Calculated properties

DFT (PBEsol) gives GdCu$_2$ (space group Fd$\bar{3}$m, #227) (remark: another spin order may be lower) a magnetic moment of 7.34 μB/formula unit.
DFT (r2SCAN) predicts that CaCu5-type LaCu$_5$ has a net moment of 0.00 μB/formula unit.
DFT (PBEsol) predicts that Cr$_3$Fe$_3$Ge$_2$ (space group Amm2, #38) (remark: another spin order may be lower) has a total spin moment per formula unit of 6.22 μB.
DFT (r2SCAN) predicts that Ac$_2$S$_3$ (space group Pnma, #62) has a net magnetic moment of 0.00 μB per formula unit.
HSEsol gives MgCr$_5$Te$_8$ (space group F$\bar{4}$3m, #216) (remark: another spin order may be lower) a net magnetic moment of 16.00 μB/formula unit.
DFT (PBE) predicts that Ag$_2$Te (space group Pm$\bar{3}$m, #221) has a net magnetic moment of 0.00 μB per formula unit.
r2SCAN+rVV10 predicts that ScAlP (space group P21/c) has a total magnetization per formula unit of 0.00 μB.
r2SCAN+rVV10 predicts that Ga$_{16}$V$_2$O$_{29}$ (space group P321, #150) has a magnetic moment per formula unit of 0.00 μB.